Calculated properties

| crystal | symmetry | system | theory | remark | result |
|---|---|---|---|---|---|
| HfTiSnO6 | P4_2nm, No. 102 | 300 K | r²SCAN | - | lattice thermal conductivity 8.2 W/mK; isotopically pure lattice thermal conductivity 8.2 W/mK; phonon thermal conductivity for a grain size of 100 nm 5.2 W/mK; lattice thermal diffusivity (D_lat) 3.0 mm²/s; ρc_v 2.68 MJ/(m³ K); specific-heat-weighted anharmonic phonon linewidth in percent of frequency 2.2 |
| Y2AgIn2 | P4/mbm, No. 127 | - | r²SCAN | - | In 5p electron count per atom (filled states) 2.5; occupied In 5p band centre relative to E_F -2.03 eV |
| Fe7C3 | P63mc | - | r²SCAN | - | worst-axis ρ_0λ 20.5 ×10⁻¹⁶ Ω m²; spin polarization of the current 12 % |
| AgZnPS4 | Pna21 | (110) surface, ending in S over AgS, from the bulk band edges | HSE06 | - | surface electron affinity χ 3.84 eV |
| HfPtSSe3 | P3m1, No. 156 | pressure: 3 GPa | r2SCAN+D3(BJ) | - | lowest optical phonon frequency at Γ (imaginary shown as negative) 33.69 cm-1 |
| MgPtAgGa | F-43m | (110) surface, 4.5 Å film | HSE06 | doubtful: it includes the strain energy of another functional's geometry | surface energy per unit area 0.84 J/m2 |
| V3GeC | Cmcm | neutral V vacancy, site 8f at 0 0.37 0.05, V-rich | r²SCAN | - | E_f (unrelaxed) 3.17 eV; change in net magnetic moment 0.0 μ_B |
| Pt5Ge | C2/m | - | r²SCAN | - | bare Drude plasma energy 4.82 eV; lowest of the three principal unscreened plasma energies 3.71 eV; −ε′/ε″ (633 nm) 0.39; solar absorptance of an opaque sample 33 %; visible light transmittance of a 10 nm film 18 %; spectral width of the hyperbolic regime 0.00 eV |